According to DFT-LDA, CsTaOBr4 in C2 (remark: doubtful: it includes the strain energy of another functional's geometry) has an E_form of -1.88 eV/atom.
At the vdW-DF2 level, CoIr4Ru4 in #44 (remark: doubtful: it includes the strain energy of another functional's geometry) shows a mixing energy relative to Ir4Co5 and Ir4Ru5 in the I4/mmm structure of 13.66 meV per atom.
According to r2SCAN meta-GGA, AsNiZr in #62 has an imaginary part of the dielectric constant due to interband transitions at 3 eV of 15 and an imaginary part of the dielectric constant due to interband transitions at 5 eV of 9.7.
At the r2SCAN with HSE06 band edges level, an Al-for-Zn substitution in zinc diselenite in #60 (in equilibrium with the host's decomposition products) shows an E_form at the VBM (q = 0) of 1.38 eV and an E_form at the VBM (q = -1) of 4.49 eV.
According to r2SCAN meta-GGA, Cu2InRh in #123 has a shear modulus G of 67.7 GPa, a Young's modulus (Y) of 178 GPa, a Poisson ratio of 0.31, a crystal density of 10.1 g/cm^3, a bulk modulus under hydrostatic loading of 159 GPa and an A_U of 0.75.
At the r2SCAN meta-GGA level, the (0001) surface of CuS in R-3m shows a surface formation energy of 0.27 J/m^2.
At the HSE06 hybrid DFT level, CHf2 in #227 shows an average DOS within approximately ±0.4 eV of the Fermi level of 0.286 states/eV per atom.
According to HSE06 hybrid DFT, ZnFeCrO4 in Imma has a magnitude of the largest Fe magnetic moment within atomic spheres of 4.04 μ_B, a magnitude of the largest Cr magnetic moment within atomic spheres of 2.48 μ_B and a magnitude of the largest O magnetic moment within atomic spheres of 0.20 μ_B.
At the r2SCAN meta-GGA level, magnesium gallium selenide in #82 shows an ordinary refractive index of 2.409 and a n (E ∥ c) of 2.474.
According to Boltzmann equation in r2SCAN, ordered Mg0.2Cd0.8S in #82 has a relative coherence contribution to the lattice thermal conductivity at 300 K (BTE, r2SCAN) of 1.23 %, a max/min LTC anisotropy at 300 K (DFT-r2SCAN + BTE) of 1.21, a smallest eigenvalue of the κ_L tensor at 300 K (r2SCAN-BTE) of 6.84 W/(m·K), a mean relative phonon linewidth at 300 K (BTE, r2SCAN) of 1.24 % and a r²SCAN-calculated mean κ_ph at 300 K of 7.82 W/(m·K).
According to DFT (PBEsol), Fe2O9RuSr3 in #123 has an average DOS within approximately ±0.4 eV of the Fermi level of 0.414 states/eV per atom, a degree of spin polarisation around E_F of -14.81 % and a highest spin moment of any atom of 2.859 μ_B.
At the r2SCAN+rVV10 level, ordered Ac2Se0.5S2.5 in #71 shows a minimum Ac–S interatomic distance of 2.89 Å and a minimum Ac–Se interatomic distance of 3.12 Å.
At the r2SCAN meta-GGA level, ordered K2Si0.5Ge0.5Sb2 in #23 shows a m_e* of 0.87 m_0.
According to r2SCAN meta-GGA, Mg7InGa5 in Imm2 has a C_abs/V of a small sphere in water (400–700 nm) of 6.6 μm²/μm³ and a C_abs/V of a small sphere in water (700–1350 nm) of 1.4 μm²/μm³.
According to r2SCAN meta-GGA, Pd2AuZn5 in I4/mmm has a N(E_F) of 0.29 per eV per atom.
At the r2SCAN meta-GGA level, TiZn3 on GaN(10-10) shows a specific interface energy γ_i of 1.14 J/m^2.